DFT results

| Crystal | Symmetry | System | Theory | Result |
|---|---|---|---|---|
| Ca₂Pt₄Si₃As | P4̄m2 | - | r²SCAN | average Bader charge of Ca 1.45 e; average Bader charge of Pt -1.39 e; average Bader charge of Si 0.89 e; average Bader charge of As 0.01 e |
| Ca₃Fe₂Ge₃O₁₂ | Ia3̄d | - | r²SCAN+U | elastic stiffness C11 248 GPa; elastic stiffness C12 87.3 GPa; elastic stiffness C44 73.6 GPa |
| Ag₃P₁₁ (silver phosphide) | Cm | - | vdW-DF3-opt1 | effective mass of electrons 0.51 m_0 |
| Y5IrAu2 | Pbam | - | r²SCAN | shortest Y–Ir distance 2.65 Å; shortest Y–Au distance 2.96 Å |
| Mg3MnAu12 | P4/mmm | - | r²SCAN | average Bader volume of Mg 5.6 Å^3; average Bader volume of Mn 11.2 Å^3; average Bader volume of Au 20.6 Å^3 |
| Hf-Zr-Ti compound HfZr₂Ti | I4̄m2 | - | r²SCAN | imaginary dielectric function ε2 (interband only) at 0.5 eV 74; imaginary dielectric function ε2 (interband only) at 0.75 eV 45; imaginary dielectric function ε2 (interband only) at 1 eV 38; imaginary dielectric function ε2 (interband only) at 1.25 eV 32; imaginary dielectric function ε2 (interband only) at 1.5 eV 27; imaginary dielectric function ε2 (interband only) at 2 eV 18 |
| Sr₆Ti₄IrNbV₁₂O₄₈ | P1̄ | gap: G0W0, wavelength: 589, thickness: 500 | an independent-particle absorption spectrum (r²SCAN, shifted to G0W0's gap) | computed blueshift of the optical absorption onset from the electronic band gap 0.03 eV; index of refraction n for 589 nm light 2.22; birefringence at 589 nm 0.111 |
| MnTe₂ (manganese telluride) | P3̄m1 | atomically thin sheet, 1-layer | r²SCAN+rVV10 | cleavage energy 0.44 J/m^2 |
| CdS(101̄0)/PtSi interface | - | - | r²SCAN | interface energy per unit area 0.852 J/m^2 |
| LiAcNpO₅ (lithium actinium neptunium oxide) | C2/c | - | r²SCAN | energy above the convex hull 0.0 meV/atom; cohesive energy Ec 6.13 eV/atom; theoretical density 7.56 g cm⁻³; energy of formation including the spin-orbit interaction -3.207 eV/atom |
| Pd-Zn compound PdZn₂ | C2/c | - | r²SCAN | V/N 14.0 Å³ per atom |
| La-Rh-Zn compound La₂RhZn | P2₁/m | - | r²SCAN | ρλ along the worst axis 23.2 ×10⁻¹⁶ Ω m² |